Within GGA-PBE, cubic KBH4 (F-43m) (remark: doubtful) is found to have a unit cell volume of 295.4 Å³ and a number of atoms in the cell of 24. Within revPBE+D3(BJ), 4H-zinc sulphide (P6_3mc) is found to have a unit cell volume of 152.9 Å³ and a number of formula units Z of 4. Within r2SCAN meta-GGA, Y5Ni2Br2 (I4/mcm) is found to have a unit cell volume of 969.5 Å³ and a number of atoms in the cell of 36. IrLaPb2 (Cmcm) was studied in GGA-PBEsol, where its unit cell volume equals 422.3 Å³, its number of atoms in the cell equals 16 and its volume per atom equals 26.39 Å³.